Formula  Space group  System  Method  Remark  Result
Hf3Cu5  P4/mmm  -  DFT (r2SCAN)  -  Fermi-level density of states g(E_F) in the presence of SOC 0.38 per eV per atom; cohesive energy with SOC 4.82 eV atom⁻¹
spinel zinc indate  -  -  DFT (r2SCAN)  -  atomic volume 12.7 A^3/atom
MgCuZn2Se4  I-42m, tetragonal  uniaxial strain ε = +2% along [100]  AM05  doubtful: the average over energy may be far from the value at the Fermi level itself, and can even change the other way  density of states within about 0.2 eV of the Fermi energy 0.640 states/eV per atom
BaAcAlS4  P21/m, monoclinic  -  r2SCAN+rVV10  -  Ba 5p orbital occupancy per atom 6.0; Ba 5p-band center vs. VBM (occupied states) -12.32 eV; Al 3p orbital occupancy per atom 1.7; Ac 6d orbital occupancy per atom 1.7; Ac 5f orbital occupancy per atom 0.5; Ac 5f-band center vs. VBM (occupied states) -2.83 eV
CsRbCl  R3m, rhombohedral  -  vdW-DF3-opt2  -  theoretical density 2.54 g/cm^3; energy relative to competing phases 85 meV/atom; DOS at the Fermi level 0.38 per eV per atom
HfMo2S8  P-3m1, trigonal  -  sX-LDA  -  calculated electronic band gap 0.88 eV
LuFe2O4  C2/m, monoclinic  -  DFT (r2SCAN)  -  average iron spin moment with its induced spin polarisation included 4.36 μ_B
BaWO2F4  P2/c, monoclinic  -  hybrid DFT (HSE06)  -  calculated minimum direct band gap 5.89 eV; calculated band gap in the presence of spin-orbit coupling 5.80 eV; calculated lowest direct energy gap with spin–orbit effects 5.81 eV
Ta3SiS6  P63/mcm, hexagonal  -  hybrid DFT (HSE06)  -  calculated electronic band gap 0.00 eV
C15 MgCu2 (110) deposited on orthorhombic SrGd2O4 (001)  -  -  r2SCAN+rVV10  -  shortest distance across the interface 1.89 Å; interface dipole 1.16 eV
LiZrRhSn  F-43m, cubic  -  DFT (r2SCAN)  -  E_f -0.84 eV atom⁻¹
orthorhombic molybdenum monoboride (100)  -  t_film = 9.4 Å  AM05  doubtful: it includes the strain energy of another functional's geometry  surface energy 4.23 J/m^2